Ca₅SeS₄ [C2/m], V_Ca, 2a site at (0, 0, 0) by r²SCAN with HSE06 band edges -> number of singly occupied orbitals in the -1 charge state 1, number of singly occupied orbitals in the -2 charge state 0.00
HgZn3Se4 [Pmn21], Se on Zn's site, site 2a at 0 0.83 0.49 by r²SCAN+rVV10 with HSE06 band edges -> number of singly occupied orbitals in the +2 charge state 0.00, number of singly occupied orbitals in the +1 charge state 1, number of singly occupied orbitals in the 0 charge state 0.00, number of singly occupied orbitals in the -2 charge state 0.00
BaAgP₃O₉ [P2₁2₁2₁], La_Ba by r²SCAN with HSE06 band edges (remark: further charges may be stable) -> number of singly occupied orbitals in the +1 charge state 0.00, number of singly occupied orbitals in the 0 charge state 1
Mg2Al2Se5 [P-3m1], Mg vacancy by r²SCAN+rVV10 with HSE06 band edges -> number of singly occupied orbitals in the -1 charge state 1, number of singly occupied orbitals in the -2 charge state 0.00
C₈H₄F₃N [P2₁/c], V_F, atomic position 4e: 0.2, 0.61, 0.25 by r²SCAN+rVV10 with HSE06 band edges (remark: further charges may be stable) -> number of singly occupied orbitals in the +1 charge state 0.00, number of singly occupied orbitals in the 0 charge state 1
TaOI₂ [C2/m], V_Ta by r²SCAN+rVV10 with HSE06 band edges (remark: further charges may be stable) -> number of singly occupied orbitals in the -1 charge state 0.00, number of singly occupied orbitals in the -2 charge state 1, number of singly occupied orbitals in the -3 charge state 0.00
Ba₂AlNbO₆ [Fm3̄m], F_O by r²SCAN with HSE06 band edges (remark: further charges may be stable) -> number of singly occupied orbitals in the +1 charge state 0.00, number of singly occupied orbitals in the 0 charge state 1
Mg4TeSe2S [P-4m2], Al on Mg's site, site 2g at 0 0.5 0.15 by r²SCAN+rVV10 with HSE06 band edges (remark: further charges may be stable) -> number of singly occupied orbitals in the +1 charge state 0.00, number of singly occupied orbitals in the 0 charge state 1
ZnSnAsP [I2₁2₁2₁], V_As by r²SCAN with HSE06 band edges (remark: further charges may be stable) -> number of singly occupied orbitals in the 0 charge state 1, number of singly occupied orbitals in the -1 charge state 0.00
Ca2NF [Fd-3m], N on F's site by r²SCAN with HSE06 band edges (remark: further charges may be stable) -> number of singly occupied orbitals in the -1 charge state 1, number of singly occupied orbitals in the -2 charge state 0.00
SrGa₂Si₂O₈ [C2/c], Ga_Si, 8f lattice site located at 0.14, 0.42, 0.9 by r²SCAN with HSE06 band edges (remark: From another starting structure this defect rearranged the whole cell, so a lower form exists, its energies are upper limits, and its levels may be wrong) -> number of singly occupied orbitals in the +2 charge state 1, number of singly occupied orbitals in the +1 charge state 0.00, number of singly occupied orbitals in the 0 charge state 1, number of singly occupied orbitals in the -1 charge state 0.00
SbPS₄ [P1̄], S_Sb, 2i site at (0.14, 0.98, 0.34) by r²SCAN+rVV10 with HSE06 band edges -> number of singly occupied orbitals in the +1 charge state 0.00, number of singly occupied orbitals in the 0 charge state 1, number of singly occupied orbitals in the -1 charge state 0.00
CuAu-ordered GaAlAs₂, Alᵢ by r²SCAN with HSE06 band edges (remark: further charges may be stable) -> number of singly occupied orbitals in the +3 charge state 0.00, number of singly occupied orbitals in the +2 charge state 1, number of singly occupied orbitals in the +1 charge state 0.00
Ba4Ga2O7 [P21/c], interstitial O by r²SCAN with HSE06 band edges (remark: further charges may be stable) -> number of singly occupied orbitals in the +1 charge state 1, number of singly occupied orbitals in the 0 charge state 0.00, number of singly occupied orbitals in the -2 charge state 0.00
K₂(OH)Br [P2₁/m], Br_O by r²SCAN with HSE06 band edges -> number of singly occupied orbitals in the +1 charge state 0.00, number of singly occupied orbitals in the 0 charge state 1, number of singly occupied orbitals in the -1 charge state 0.00
Ca3InP3 [Pnma], Ca vacancy, site 4c at 0.27 0.25 0.29 by r²SCAN with HSE06 band edges (remark: further charges may be stable) -> number of singly occupied orbitals in the +2 charge state 0.00, number of singly occupied orbitals in the -1 charge state 1, number of singly occupied orbitals in the -2 charge state 0.00
Bi2Si3O9 [P63/m], Al on Si's site by r²SCAN with HSE06 band edges (remark: further charges may be stable) -> number of singly occupied orbitals in the 0 charge state 1, number of singly occupied orbitals in the -1 charge state 0.00
B-Ta₂O₅, C_Ta by r²SCAN with HSE06 band edges -> number of singly occupied orbitals in the +3 charge state 0.00, number of singly occupied orbitals in the +2 charge state 1, number of singly occupied orbitals in the +1 charge state 0.00, number of singly occupied orbitals in the -1 charge state 0.00
smithsonite (ZnCO3) [R-3c], interstitial Li by r²SCAN with HSE06 band edges (remark: further charges may be stable) -> number of singly occupied orbitals in the +1 charge state 0.00, number of singly occupied orbitals in the 0 charge state 1
Rb₂Bi₂(SeO₃)₃F₂ [Cm], F_O, 2a site at (0.94, 0, 0.42) by r²SCAN with HSE06 band edges (remark: further charges may be stable) -> number of singly occupied orbitals in the +1 charge state 0.00, number of singly occupied orbitals in the 0 charge state 1, number of singly occupied orbitals in the -1 charge state 0.00
pyrochlore La₂Hf₂O₇ [Fd3̄m], Zr_La by r²SCAN with HSE06 band edges -> number of singly occupied orbitals in the +1 charge state 0.00, number of singly occupied orbitals in the 0 charge state 1, number of singly occupied orbitals in the -1 charge state 0.00, number of singly occupied orbitals in the -2 charge state 1, number of singly occupied orbitals in the -3 charge state 0.00
Ag₂HfF₆ [P6̄2m], O_F, Wyckoff position 3f (0.23, 0, 0) by r²SCAN with HSE06 band edges (remark: further charges may be stable) -> number of singly occupied orbitals in the 0 charge state 1, number of singly occupied orbitals in the -1 charge state 0.00
Ag₂BeSnSe₄ [I4̄2m], Li_Be by r²SCAN+rVV10 with HSE06 band edges -> number of singly occupied orbitals in the 0 charge state 1, number of singly occupied orbitals in the -1 charge state 0.00
BaAu₂O₄ [I4₁/a], Cl_O by r²SCAN with HSE06 band edges (remark: further charges may be stable) -> number of singly occupied orbitals in the +1 charge state 0.00, number of singly occupied orbitals in the 0 charge state 1